| Compound | Space group | Method | Remark | Result |
|---|---|---|---|---|
| In$_2$Au$_4$SbBi | Fmmm | DFT-HSE06 | doubtful: it relaxed to a cell whose proportions differ from the given one's by over 8% | unit cell volume (Z = 4) 760.0 Å³ |
| L12 PdCu3 | Pm-3m | EAM (force field) | - | unit cell volume (Z = 1) 50.67 Å³ |
| InGa$_2$BSb$_4$ | R3m | DFT-HSE06 | - | unit cell volume (hexagonal axes, Z = 3) 661.0 Å³ |
| Ti$_3$Fe$_2$Al | P4/mmm | BEEF-vdW | - | unit cell volume (6 atoms) 83.96 Å³ |
| Co$_4$SiGe$_3$ | Cm | DFT-PBEsol | - | unit cell volume 198.8 Å³; number of formula units Z 2; volume per atom 12.42 Å³ |
| TlLaIn$_2$Cl$_6$ | R3 | DFT-PBEsol | doubtful | unit cell volume (hexagonal axes) 1025 Å³; number of formula units Z 3 |
| VMo3Te5S3 | Pm | rVV10 | - | unit cell volume 279.9 Å³; number of formula units Z 1 |
| VNbO4 | P21/m | DFT-PBEsol | - | unit cell volume 211.0 Å³; number of formula units Z 2 |
| Ti2TcB4 | Imm2, No. 44 | DFT-r2SCAN | - | unit cell volume 130.3 Å³; number of formula units Z 2 |
| NaMnRuF6 | P42nm | r2SCANh | - | unit cell volume 233.1 Å³; number of atoms in the cell 18; volume per atom 12.95 Å³ |
| SrAl$_2$PtPb | Fmm2 | HISS | - | unit cell volume (20 atoms) 453.7 Å³ |
| TmAgSe$_2$ | P2$_1$2$_1$2$_1$ | PET-OMat-S (machine-learned potential) | - | unit cell volume (Z = 4) 391.9 Å³ |
| Mg2Be2Zn3S7 | Cm | MACE-MPA-0 (machine-learned potential) | - | unit cell volume (Z = 2) 536.6 Å³ |
| FeMn3PtNi3 | P-4m2 | PET-OMat-S (machine-learned potential) | - | unit cell volume (8 atoms) 98.23 Å³ |
| In$_2$GaAlAs$_4$ | P$\bar{4}$m2 | PBE+D3 | - | unit cell volume 208.2 Å³; number of atoms in the cell 8; volume per atom 26.02 Å³ |
| ZrVS3Te | P3m1 | r2SCAN+rVV10 | - | unit cell volume (6 atoms) 133.5 Å³ |